Calculated properties

Boltzmann equation in r2SCAN+rVV10 run on trigonal Mg2CdCl6 (P-31m, no. 162), temperature: 300 finished: orientation-averaged phonon thermal conductivity at room temperature from r²SCAN Boltzmann transport calculations = 2.55 W/m-K, minimum over directions of the lattice thermal conductivity (LTC) at room temperature using r²SCAN with a dispersion correction = 0.85 W/m-K, anisotropy factor κ_lat(max)/κ_lat(min) at room temperature from the BTE with the r2SCAN meta-GGA = 3.98, mean fractional phonon linewidth ⟨Γ/ω⟩ at room temperature from vdW-corrected r²SCAN = 3.1 %, ratio of coherence conductivity κ_c to total lattice thermal conductivity κ_L at room temperature (BTE with the r2SCAN functional) = 7.86 %
Boltzmann equation in r2SCAN run on ceria (CeO2) (Fm-3m), temperature: 300 finished: orientation-averaged phonon thermal conductivity at room temperature from r²SCAN Boltzmann transport calculations = 13.95 W/m-K, lattice thermal conductivity along the least conductive direction at room temperature (r2SCAN) = 14.0 W/m-K, anisotropy factor κ_lat(max)/κ_lat(min) at room temperature from the BTE with the r2SCAN meta-GGA = 1.00, mean relative spectral width of the phonon modes at room temperature from Boltzmann transport theory at the r²SCAN level = 2.23 %, ratio of coherence conductivity κ_c to total lattice thermal conductivity κ_L at room temperature (BTE with the r2SCAN functional) = 3.70 % [observed: thermal conductivity 11.5 W/(m K) (ceramic, 311 K, bulk density 6.20 g/cm3, not fully dense)]
Boltzmann equation in r2SCAN run on Pb3BiNiNb3O13 (Pc), temperature: 300 (remark: without scattering by spins) finished: orientation-averaged phonon thermal conductivity at room temperature from r²SCAN Boltzmann transport calculations = 1.19 W/m-K, lattice thermal conductivity along the least conductive direction at room temperature (BTE, r2SCAN) = 1.04 W/m-K, anisotropy factor κ_lat(max)/κ_lat(min) at room temperature from the BTE with the r2SCAN meta-GGA = 1.33
Boltzmann equation in r2SCAN run on tetragonal AgMg2AlTe4 (I-4, no. 82), temperature: 300, grain: 20 finished: orientation-averaged phonon thermal conductivity at room temperature from r²SCAN Boltzmann transport calculations = 2.94 W/m-K, lattice thermal conductivity along the least conductive direction at room temperature (BTE, r2SCAN) = 2.63 W/m-K, anisotropy factor κ_lat(max)/κ_lat(min) at room temperature from the BTE with the r2SCAN meta-GGA = 1.18, mean relative spectral width of the phonon modes at room temperature from Boltzmann transport theory at the r²SCAN level = 1.44 %, ratio of coherence conductivity κ_c to total lattice thermal conductivity κ_L at room temperature (BTE with the r2SCAN functional) = 2.43 %, direction-averaged κ_L (r2SCAN, 300 K, 20 nm grains) = 0.879 W/m-K